We ran r2SCAN on CuO5RhSr2 in No. 36 and found that its rms vibrational amplitude of strontium along a single axis at T = 298 K is 0.082 Å, its rms vibrational amplitude of copper along a single axis at T = 298 K is 0.107 Å, its rms vibrational amplitude of rhodium along a single axis at T = 298 K is 0.067 Å and its rms vibrational amplitude of oxygen along a single axis at T = 298 K is 0.090 Å.
When Bi2(SO4)3 in C2/c is calculated with r2SCAN, the rms vibrational amplitude of bismuth along a single axis at T = 298 K is 0.100 Å, the rms vibrational amplitude of sulfur along a single axis at T = 298 K is 0.095 Å and the rms vibrational amplitude of oxygen along a single axis at T = 298 K is 0.129 Å.
When Cd2GeP4 in No. 62 is calculated with r2SCAN, the rms vibrational amplitude of cadmium along a single axis at T = 298 K is 0.117 Å, the rms vibrational amplitude of germanium along a single axis at T = 298 K is 0.090 Å and the rms vibrational amplitude of phosphorus along a single axis at T = 298 K is 0.094 Å.
We ran r2SCAN on ordered Ge0.25Si0.75 in No. 115 and found that its rms vibrational amplitude of germanium along a single axis at T = 298 K is 0.078 Å and its rms vibrational amplitude of silicon along a single axis at T = 298 K is 0.078 Å.
When InSiTe3 in P-31m is calculated with r2SCAN+rVV10, the rms vibrational amplitude of indium along a single axis at T = 298 K is 0.137 Å, the rms vibrational amplitude of silicon along a single axis at T = 298 K is 0.115 Å and the rms vibrational amplitude of tellurium along a single axis at T = 298 K is 0.121 Å.
When KLiPO3F·H2O in No. 14 is calculated with r2SCAN, the rms vibrational amplitude of potassium along a single axis at T = 298 K is 0.142 Å, the rms vibrational amplitude of lithium along a single axis at T = 298 K is 0.129 Å, the rms vibrational amplitude of hydrogen along a single axis at T = 298 K is 0.180 Å, the rms vibrational amplitude of phosphorus along a single axis at T = 298 K is 0.108 Å, the rms vibrational amplitude of oxygen along a single axis at T = 298 K is 0.138 Å and the rms vibrational amplitude of fluorine along a single axis at T = 298 K is 0.157 Å.
We ran r2SCAN on MoN2Zn in No. 194 and found that its rms vibrational amplitude of zinc along a single axis at T = 298 K is 0.078 Å, its rms vibrational amplitude of molybdenum along a single axis at T = 298 K is 0.044 Å and its rms vibrational amplitude of nitrogen along a single axis at T = 298 K is 0.062 Å.
We ran r2SCAN on BaO3Si in No. 15 and found that its rms vibrational amplitude of barium along a single axis at T = 298 K is 0.087 Å, its rms vibrational amplitude of silicon along a single axis at T = 298 K is 0.078 Å and its rms vibrational amplitude of oxygen along a single axis at T = 298 K is 0.100 Å.